DFT results

In4Al2PAs5 (space group P3m1) / revTPSS / unit-cell volume (Z = 1) 313.8 Å³
orthorhombic BiAuNb$_6$ (space group Cmcm, orthorhombic) / r2SCAN meta-GGA / cell volume 643.5 Å³ / number of formula units Z 4
tetragonal SnInCu (space group I$\bar{4}$m2, tetragonal) / PET-OMAD-S (machine-learned potential) / cell volume V 125.9 Å³ / number of atoms in the cell 6
tetragonal PtTiO$_4$ (space group P$\bar{4}$2$_1$m, tetragonal) / DFT (PBEsol) / volume of the unit cell 127.6 Å³ / number of atoms in the cell 12
hexagonal LiKS (space group P6$_3$/mmc, hexagonal) / r2SCAN meta-GGA / unit cell volume 136.3 Å³ / number of atoms in the cell 6
ZnMg4SeTe4 (space group Imm2) / PET-OMat-S (machine-learned potential) / unit cell volume 638.4 Å³ / number of formula units Z 2
tetragonal PtRh$_5$Fe$_2$ (space group I4/mmm, tetragonal) / DFT (PBEsol) / unit cell volume 215.3 Å³ / number of atoms in the cell 16
tetragonal Al$_2$BP$_2$As (space group I$\bar{4}$m2, tetragonal) / PET-OMAD-S+D3(BJ) (machine-learned potential) / volume of the conventional unit cell 209.4 Å³ / number of atoms in the cell 12 / volume per atom 17.45 Å³
monoclinic V$_2$NbTaP$_4$ (space group Cm, monoclinic) / DFT (PBEsol) / unit cell volume 228.3 Å³ / number of atoms in the cell 16 / volume per atom 14.27 Å³
rhombohedral Ba$_4$N$_2$HI (space group R$\bar{3}$m, rhombohedral) / r2SCAN meta-GGA / unit cell volume (hexagonal axes, 24 atoms) 669.7 Å³ / volume per atom 27.91 Å³
TaTiVSi6 (space group Fmm2) / r2SCAN meta-GGA / unit-cell volume 495.7 Å³ / number of atoms in the cell 36
anatase-type SnO$_2$ / MACE-MPA-0 (machine-learned potential) / conventional cell volume 169.4 Å³ / number of atoms in the cell 12